Computed values

| Compound | Symmetry | System | Functional | Remark | Result |
|---|---|---|---|---|---|
| monoclinic ZrO2 | P2_1/c | (Si_Zr–N_O) defect complex | HSE06 | N_O–Si_Zr(+4) has rearranged away from the named sites | (4+/3+) charge transition level above the VBM 1.29 eV; (4+/3+) charge transition level below the CBM 3.92 eV |
| Ba3ZnON2 | P4/mmm | point defect F_O | r²SCAN with HSE06 band edges | further charges may be stable | (+/0) charge transition level above the VBM 1.29 eV; (+/0) charge transition level below the CBM 0.00 eV |